First-principles data

Task: estimate the r2SCAN+rVV10 result for a self-trapped hole (STH) in hexagonal CdTe (space group P6$_4$22) (remark: no self-trapped carrier was found).
Answer: trapping energy 0.00 eV

Task: estimate the r2SCAN result for SrSO3 (space group P21/m).
Answer: zz component of the Sr electric-field-gradient tensor in its principal axis system -3.34 ×10²¹ V/m², quadrupole asymmetry parameter for strontium 0.14, absolute value of eQV_zz/h at the strontium nucleus 24.7 MHz, highest nuclear quadrupole resonance frequency of strontium 4.10 MHz, zz component of the S electric-field-gradient tensor in its principal axis system -20.4 ×10²¹ V/m² and quadrupole asymmetry parameter for sulfur 0.01

Q: What does r2SCAN give for monoclinic SrPu$_2$O$_8$ (space group C2/m)?
A: The V/N is 17.1 Å³/atom.

Q: What does r2SCAN+U give for orthorhombic Li$_2$CrTiO$_4$ (space group Pnma)?
A: The m$_e$* along b is 1.4 mₑ, the effective electron mass in the a direction is 1.7 mₑ and the m$_e$* along c is 4.1 mₑ.

Task: estimate the r2SCAN result for tetragonal Y$_2$Ir$_3$AuGa$_4$ (space group P$\bar{4}$m2).
Answer: real part of the dielectric function at 633 nm -3.6 and imaginary relative permittivity (2nk) at 633 nm 16

Task: estimate the r2SCAN+rVV10 result for tetragonal Ba$_5$SbP$_2$ (space group I4/mcm).
Answer: V/N 37.5 Å³/atom

Task: estimate the r2SCAN result for Hg2Pt3O8 (space group R-3m).
Answer: hole effective mass in the ab plane 3.8 mₑ and hole effective mass along [001] 2.2 mₑ

In experiments on YbSi (Cmcm), the density is 8.169 g/cm³ (X-ray).
Task: estimate the r2SCAN result for CrB-type YbSi.
Answer: shear modulus 50.9 GPa, modulus of elasticity 122 GPa, ν 0.20, density 7.67 g/cm^3, bulk modulus −V(∂P/∂V) 67.8 GPa and elastic anisotropy (universal index) 0.29

Task: estimate the r2SCAN result for cubic Fr$_2$TlScF$_6$ (space group Fm$\bar{3}$m).
Answer: bulk modulus K 38 GPa

Experiment gives InP (cubic, F-43m) a density of 4.79 g/cm³.
Q: What does r2SCAN give for rock-salt InP (space group Fm$\bar{3}$m)?
A: The density is 5.831 g/cm^3, the average nearest-neighbour interatomic distance is 2.748 Å, the lattice parameter a is 5.497 Å and the average P-site bond length (6 nearest neighbors) is 2.748 Å.

Q: What does r2SCAN give for monoclinic BiMgS$_2$Cl (space group C2/m)?
A: The energy spacing of the two uppermost valence bands is 0.12 eV.

Task: estimate the r2SCAN+rVV10 result for monoclinic C$_2$H$_7$NS (space group Cc).
Answer: vib. free energy (50 K) 240 meV atom⁻¹, vib. free energy (100 K) 239 meV atom⁻¹, vib. free energy (200 K) 233 meV atom⁻¹, vib. free energy (298 K) 224 meV atom⁻¹, vib. free energy (600 K) 179 meV atom⁻¹ and vib. free energy (1000 K) 87 meV atom⁻¹